Task: estimate the PET-OMat-S (machine-learned potential) result for Zn$_{2}$Cd$_{3}$S$_{3}$Te$_{2}$ (space group R3m).
Answer: cell volume V (hexagonal axes) 825.0 Å³ and number of formula units Z 3

Q: What does HSE06 give for LaVN2 (space group P4/mmm)?
A: The cell volume V is 53.64 Å³ and the number of atoms in the cell is 4.

Task: estimate the PBEsol result for CrMoPt$_{2}$Ni$_{12}$ intermetallic (space group Cmmm).
Answer: cell volume V 363.0 Å³ and number of atoms in the cell 32

Task: estimate the MACE-MPA-0 (machine-learned potential) result for Ba3SrTaNbSe9 (space group P3m1).
Answer: cell volume V (Z = 1) 478.3 Å³ and volume per atom 31.89 Å³

Q: What does PBEsol give for CaZnIn (space group C2/m)?
A: The cell volume V is 276.0 Å³ and the number of atoms in the cell is 12.

Q: What does r2SCAN give for CdSiPAs (space group I212121)?
A: The cell volume V (16 atoms) is 360.6 Å³.

Task: estimate the r2SCAN result for Co$_{3}$CuAl$_{2}$ intermetallic (space group P4mm).
Answer: cell volume V (6 atoms) 69.58 Å³

Task: estimate the HSE06 result for Ta$_{2}$CrRu intermetallic (space group P4/mmm).
Answer: cell volume V (Z = 1) 60.16 Å³ and volume per atom 15.04 Å³

Task: estimate the revTPSS result for Sc$_{6}$HO (space group P-31c).
Answer: cell volume V 285.6 Å³ and number of formula units Z 2

Task: estimate the r²SCAN+rVV10 result for InSbGeTe$_{4}$ (space group R3m).
Answer: cell volume V (hexagonal axes) 636.8 Å³ and number of atoms in the cell 21

Task: estimate the r2SCAN result for MnAu$_{5}$Ga intermetallic (space group Cmcm).
Answer: cell volume V (Z = 4) 495.9 Å³

Q: What does r2SCAN give for Ba2GaNbO6 (space group Fm-3m)?
A: The cell volume V is 524.4 Å³ and the number of formula units Z is 4.

Q: What does r2SCAN give for MgNb$_{4}$Se$_{8}$ (magnesium niobium selenide) (space group F-43m)?
A: The cell volume V (52 atoms) is 1179 Å³ and the volume per atom is 22.68 Å³.

Task: estimate the r2SCAN result for Cu$_{2}$HfSe$_{3}$ (copper hafnium selenide) (space group P2$_{1}$/m).
Answer: cell volume V 255.8 Å³ and number of atoms in the cell 12

Q: What does r²SCAN+U+rVV10 give for Ni$_{4}$ScSb$_{3}$O$_{12}$ (space group P1)?
A: The cell volume V is 217.4 Å³ and the number of atoms in the cell is 20.

Task: estimate the r2SCAN result for CaNbO$_{3}$ (calcium niobium oxide) (space group R-3m).
Answer: cell volume V (hexagonal axes, Z = 3) 191.6 Å³

Q: What does PET-OMat-S (machine-learned potential) give for InSc$_{2}$GaN$_{4}$ (indium scandium gallium nitride) (space group I-4m2)?
A: The cell volume V is 185.3 Å³ and the number of atoms in the cell is 16.

Task: estimate the rev-vdW-DF2 result for W$_{4}$Ru intermetallic (space group I4/mmm).
Answer: cell volume V 154.7 Å³ and number of formula units Z 2

Task: estimate the r2SCAN result for BaAl$_{2}$Si$_{2}$ (barium aluminum silicide) (space group Cmcm).
Answer: cell volume V 479.2 Å³ and number of formula units Z 4

Task: estimate the r2SCAN result for Ba2UZnO6 (space group Fm-3m).
Answer: cell volume V 592.5 Å³ and number of atoms in the cell 40

Task: estimate the PBEsol result for MgCdHg2Te4 (space group I-42m).
Answer: cell volume V 547.0 Å³ and number of formula units Z 2

Task: estimate the r2SCAN result for TiNiSi-type YPdAl.
Answer: cell volume V (Z = 4) 237.7 Å³

Task: estimate the HSE06 result for Mg$_{4}$Ti$_{3}$O$_{10}$ (magnesium titanium oxide) (space group C2/c).
Answer: cell volume V (Z = 8) 1489 Å³

Q: What does r2SCAN give for CaIr5 (space group P6/mmm)?
A: The cell volume V is 104.2 Å³, the number of formula units Z is 1 and the volume per atom is 17.37 Å³.

Task: estimate the PBEsol result for A15 Nb$_{3}$Ga (space group Pm-3n).
Answer: cell volume V (Z = 2) 134.0 Å³ and volume per atom 16.75 Å³

Q: What does r²SCAN+rVV10 give for Si2TeSe (space group Pm)?
A: The cell volume V is 97.96 Å³ and the number of formula units Z is 1.

Q: What does PET-MAD-S 1.6 (machine-learned potential) give for NbPd2 (space group C2/m)?
A: The cell volume V is 93.85 Å³ and the number of formula units Z is 2.

Q: What does vdW-DF3-opt1 give for γ-gallium monoselenide?
A: The cell volume V (hexagonal axes, 12 atoms) is 291.5 Å³.

Q: What does r²SCAN+rVV10 give for CsRbH2 (space group R-3m)?
A: The cell volume V (hexagonal axes) is 344.0 Å³, the number of formula units Z is 3 and the volume per atom is 28.67 Å³.

Q: What does PBEsol give for HfNb$_{5}$MoN$_{7}$ (hafnium niobium molybdenum nitride) (space group I4mm)?
A: The cell volume V is 295.8 Å³, the number of formula units Z is 2 and the volume per atom is 10.56 Å³.

Q: What does MACE-MPA-0 (machine-learned potential) give for V$_{7}$Co intermetallic (space group I4/mmm)?
A: The cell volume V is 207.4 Å³ and the number of formula units Z is 2.

Task: estimate the rev-vdW-DF2 result for CoBN$_{2}$ (space group P-6m2).
Answer: cell volume V 43.10 Å³ and number of atoms in the cell 4